Compound & Symmetry & Theory & Electrical resistivity of a square nanowire 8 nm wide at 300 K (r2SCAN, with any SOC correction) [uOhm cm] & Electron transport relaxation time τ$_{tr}$ at 300 K (Drude model, r2SCAN, incl. any SOC correction) [fs] & Phonon-limited resistivity at 77 K from the Ziman formula (r2SCAN, including any spin-orbit correction) [uOhm cm] & ħω_p (r2SCAN, incl. any SOC correction) [eV] & Phonon-limited TCR at 300 K (r2SCAN, including any SOC correction) [% per K] & Maximum-to-minimum directional resistivity ratio from r2SCAN with any spin-orbit coupling correction \\
\hline
Co$_{2}$Al$_{2}$Si (cobalt aluminum silicide) & P-3m1 & r2SCAN & 19.9 & 16.4 & 1.00 & 5.02 & 0.404 & 1.55 \\